* Sc2S3 [No. 70]: DFT-r2SCAN temperature derivative of thermal pressure in the a direction at 300 K 1.8 MPa/K, thermal pressure slope ∂Pth/∂T along b at 300 K 2.0 MPa/K, thermal pressure coefficient along the c axis at 300 K 2.0 MPa/K
* karrooite (MgTi2O5) [No. 63]: DFT-r2SCAN temperature derivative of thermal pressure in the a direction at 300 K 3.4 MPa/K, thermal pressure slope ∂Pth/∂T along b at 300 K 3.6 MPa/K, thermal pressure coefficient along the c axis at 300 K 3.7 MPa/K
* nevskite (BiSe): r2SCAN+rVV10 temperature derivative of thermal pressure in the a direction at 300 K 1.7 MPa/K, thermal pressure slope ∂Pth/∂T along b at 300 K 1.7 MPa/K, thermal pressure coefficient along the c axis at 300 K 1.3 MPa/K